- triclinic NiTiSi₂O₇ (P1, triclinic), temperature: 300: r2SCAN+U 4-phonon to total scattering rate ratio τ_4ph⁻¹/τ_tot⁻¹ for heat-carrying modes (phonon BTE, r2SCAN+U, 300 K) 13.0 %, Λ_50 (r2SCAN+U phonon BTE, 300 K) 26.0 nm
- tetragonal TaVO₄ (I4₁md, tetragonal), temperature: 300: r2SCAN+U 4-phonon to total scattering rate ratio τ_4ph⁻¹/τ_tot⁻¹ for heat-carrying modes (phonon BTE, r2SCAN+U, 300 K) 5.7 %, Λ_50 (r2SCAN+U phonon BTE, 300 K) 54.5 nm